{"formula": "AgAu4In", "sg": "#187", "xc": "PET-OMat-S (machine-learned potential)", "volume of the unit cell [Å³]": 113.3, "number of atoms in the cell": 6}
{"formula": "half-Heusler LiCdP", "sg": "#216", "xc": "BEEF-vdW", "volume of the unit cell (12 atoms) [Å³]": 233.2}
{"formula": "RbIn2CrF10", "sg": "#51", "xc": "PBE+U", "volume of the unit cell (Z = 2) [Å³]": 419.4, "volume per atom [Å³]": 14.98}
{"formula": "Ra2FeO3I", "sg": "#129", "xc": "r2SCAN+U", "volume of the unit cell (Z = 2) [Å³]": 313.6}
{"formula": "SrAg2Au", "sg": "#160", "xc": "MACE-MPA-0 (machine-learned potential)", "volume of the unit cell (hexagonal axes, Z = 3) [Å³]": 304.5}
{"formula": "Ba2LaNbO6", "sg": "#12", "xc": "r2SCAN", "volume of the unit cell (20 atoms) [Å³]": 323.7}
{"formula": "Rb2Al2Se3S", "sg": "#6", "xc": "MACE-MPA-0 (machine-learned potential)", "volume of the unit cell [Å³]": 275.7, "number of atoms in the cell": 8, "volume per atom [Å³]": 34.46}
{"formula": "Ba5Ta2Nb2O15", "sg": "#164", "xc": "r2SCAN", "volume of the unit cell [Å³]": 345.4, "number of atoms in the cell": 24}
{"formula": "C48H20Cl4", "sg": "#2", "xc": "r2SCAN+D3(BJ)", "volume of the unit cell (Z = 1) [Å³]": 746.5}
{"formula": "LaY2In3", "sg": "P4/mmm", "xc": "PBEsol", "volume of the unit cell (6 atoms) [Å³]": 160.7}
{"formula": "RbTi2(PO4)3", "sg": "#167", "xc": "vdW-DF-cx", "volume of the unit cell (hexagonal axes) [Å³]": 1430, "number of formula units Z": 6}
{"formula": "NaHgCl3", "sg": "#107", "xc": "r2SCAN+rVV10", "volume of the unit cell [Å³]": 260.7, "number of formula units Z": 2}
{"formula": "CrF2", "sg": "#14", "xc": "r2SCAN+U", "volume of the unit cell [Å³]": 78.36, "number of formula units Z": 2}
{"formula": "BiSBr", "sg": "#62", "xc": "r2SCAN+rVV10", "volume of the unit cell (12 atoms) [Å³]": 349.4}
{"formula": "SrEu(CO3)2", "sg": "#160", "xc": "r2SCAN+rVV10", "volume of the unit cell (hexagonal axes) [Å³]": 372.0, "number of formula units Z": 3}
{"formula": "CaAs9", "sg": "#166", "xc": "r2SCAN", "volume of the unit cell (hexagonal axes, 30 atoms) [Å³]": 633.6}
{"formula": "Mg6ZnHgSe6Te2", "sg": "#8", "xc": "r2SCAN", "volume of the unit cell [Å³]": 890.4, "number of atoms in the cell": 32, "volume per atom [Å³]": 27.82}
{"formula": "NaHf2N3", "sg": "#71", "xc": "PBEsol", "volume of the unit cell [Å³]": 141.1, "number of atoms in the cell": 12}
{"formula": "SiO2", "sg": "#40", "xc": "SevenNet-l3i5 (machine-learned potential)", "volume of the unit cell (Z = 8) [Å³]": 380.7, "volume per atom [Å³]": 15.86}
{"formula": "Ca3HgO4", "sg": "#59", "xc": "r2SCAN", "volume of the unit cell [Å³]": 262.7, "number of formula units Z": 2}
{"formula": "SrAl2O(BO3)2", "sg": "#155", "xc": "r2SCAN+rVV10", "volume of the unit cell (hexagonal axes) [Å³]": 498.2, "number of formula units Z": 3}
{"formula": "TaNb2C2", "sg": "#15", "xc": "r2SCAN", "volume of the unit cell [Å³]": 261.0, "number of atoms in the cell": 20}
{"formula": "Y4HfTi2SnO14", "sg": "#12", "xc": "MACE-MPA-0 (machine-learned potential)", "volume of the unit cell (44 atoms) [Å³]": 554.8}
{"formula": "RuSe2", "sg": "#136", "xc": "PBEsol", "volume of the unit cell (6 atoms) [Å³]": 118.7, "volume per atom [Å³]": 19.79}
{"formula": "Mg2SnSiN4", "sg": "#121", "xc": "r2SCAN+rVV10", "volume of the unit cell (16 atoms) [Å³]": 192.0, "volume per atom [Å³]": 12.00}
{"formula": "eta2-AlCu", "xc": "PET-OMAD-S (machine-learned potential)", "volume of the unit cell (20 atoms) [Å³]": 271.9, "volume per atom [Å³]": 13.60}
{"formula": "BaPbNb2O6", "sg": "P4/mmm", "xc": "PBEsol", "volume of the unit cell [Å³]": 133.3, "number of atoms in the cell": 10}
{"formula": "Ag5InSb", "sg": "#123", "xc": "BEEF-vdW", "volume of the unit cell (Z = 1) [Å³]": 153.4}
{"formula": "SrCa4SnSi2O8I4", "sg": "P1", "xc": "r2SCAN", "volume of the unit cell (Z = 1) [Å³]": 437.8}
{"formula": "Cs2AuBi", "sg": "#67", "xc": "r2SCAN+rVV10", "volume of the unit cell (16 atoms) [Å³]": 702.1}
{"formula": "Mg2Cu", "sg": "#70", "xc": "rVV10", "volume of the unit cell [Å³]": 873.1, "number of atoms in the cell": 48}
{"formula": "LaAuAs", "sg": "#194", "xc": "r2SCAN+D3(BJ)", "volume of the unit cell [Å³]": 140.7, "number of formula units Z": 2}